| Compound | Symmetry | Functional | Volume of the unit cell (Z = 2) [Å³] |
|---|---|---|---|
| CsH2P | Cm | DFT-LDA | 157.7 |